[r2SCAN] Sr₂Au₄GaGe₃ [P-4m2]: shear modulus = 28.5 GPa, elastic modulus (E) = 76.4 GPa, Poisson's ratio (μ) = 0.34, mass per unit volume = 9.71 g/cm3, bulk modulus of elasticity = 79.8 GPa, universal elastic anisotropy index = 0.40
[r²SCAN+rVV10] KAcTeSe [R3m]: V_zz at the Te nucleus = 2.18 ×10²¹ V/m², EFG asymmetry (Te) = 0.00, V_zz at the Se nucleus = -0.73 ×10²¹ V/m², EFG asymmetry (Se) = 0.00
[r²SCAN+rVV10 shifted to the HSE06 gap] NOF [P2₁2₁2₁]: optical absorption edge at 1 μm⁻¹ (direct transitions only) = 5.15 eV, calculated energy difference ΔE (absorption onset minus band gap) = 0.24 eV, optical absorption edge at 10 μm⁻¹ (direct transitions only) = 5.22 eV, α at 589 nm (direct transitions only) = 0.00 per μm, ideal solar cell efficiency η (thickness L = 0.5 μm, direct absorption) = 0.0 %
[r²SCAN+rVV10] AlOCl/SnS bilayer: binding energy per unit area = 11.5 meV/Å^2, vertical distance between the layers = 3.53 Å, potential step due to the interface dipole = -0.160 eV